Computed values

crystal & symmetry & system & functional & remark & result \\
\hline
ordered In1.5Ga1.5Sn4 & Immm, orthorhombic & - & r2SCAN & - & nearest-neighbour spacing d(Ga–Ga) 2.66 Å; dNN(Ga–Sn) 2.92 Å; dNN(In–Sn) 3.23 Å \\
a-Si–Ca–Al–O–N (25 at.% Si, 16 at.% Ca, 2.2 at.% Al, 31.8 at.% O and 25 at.% N) & - & - & r2SCAN+rVV10 & a learned potential made the glass & specific heat capacity in the harmonic approximation at 100 K 0.253 J/g·K; specific heat capacity in the harmonic approximation at 150 K 0.404 J/g·K; specific heat capacity in the harmonic approximation at 200 K 0.528 J/g·K; specific heat capacity in the harmonic approximation at 250 K 0.629 J/g·K; specific heat capacity in the harmonic approximation at 300 K 0.711 J/g·K; specific heat capacity in the harmonic approximation at 400 K 0.829 J/g·K \\
NbWRhIr & I-4m2, tetragonal & 193Ir Mössbauer effect & r2SCAN & - & isomeric shift of iridium referred to Ir metal 1.18 mm/s \\
BaMgCr2O8 & P-3m1 & - & r2SCAN shifted to the HSE06 gap & - & long-wavelength refractive index 1.96; optical dielectric constant 3.85; n(589 nm) 2.03; optical anisotropy Δn in the long-wavelength limit 0.022; birefringence at 589 nm 0.032; Vd 18 \\
SrCa2Te3 & Immm & Ni on Ca's site & r2SCAN+rVV10 with HSE06 band edges & - & 0–0 transition energy for electron capture starting from charge state 0 1.24 eV; average phonon energy for electron capture in charge state 0 8 meV; classical barrier for electron capture by multiphonon emission at a center of charge 0 0.08 eV \\
V4Mn3Fe & Pmmm, orthorhombic & - & r2SCAN & may be wrong, to judge by measurements & Curie temperature TC 2640 K; molecular-field ordering temperature 3560 K; TCW -6420 K; spin wave (SW) bandwidth WSW 920 meV \\
Sc2Ni4ZnGa3 & P-4m2, tetragonal & - & r2SCAN & - & average partial charge on scandium by Bader partitioning 1.62 e; average partial charge on nickel by Bader partitioning -0.68 e; average partial charge on zinc by Bader partitioning -0.06 e; average partial charge on gallium by Bader partitioning -0.16 e \\
Tc4CN(0001) & P-6m2, hexagonal & - & r2SCAN & - & workfunction 5.66 eV \\
CsMgIrCl6 & P312, trigonal & - & r2SCAN & - & Hill shear modulus 9.19 GPa; isotropic Young's modulus in the Voigt–Reuss–Hill (VRH) scheme 24.00 GPa; second-order elastic constant C11 41.37 GPa; second-order elastic constant C12 15.44 GPa; second-order elastic constant C13 12.24 GPa \\
Al2Ti5N3 & R-3m, rhombohedral & - & r2SCAN & - & average partial charge on aluminum by Bader partitioning -0.84 e; average partial charge on titanium by Bader partitioning 1.45 e; average partial charge on nitrogen by Bader partitioning -1.86 e \\
Na2Cd(SO4)2 & C2/c, monoclinic & n-type conduction & HSE06 + SOC & - & S at carrier concentration 1e+18 cm⁻³ and T = 600 K -509 uV/K; S at carrier concentration 1e+19 cm⁻³ and T = 600 K -313 uV/K; S at carrier concentration 1e+20 cm⁻³ and T = 600 K -136 uV/K \\
CaBr2·2H2O & C2/m, monoclinic & - & r2SCAN+rVV10 & - & average Bader volume per Ca atom 13.0 Å3; average Bader volume per O atom 21.1 Å3; average Bader volume per H atom 2.4 Å3; average Bader volume per Br atom 41.4 Å3 \\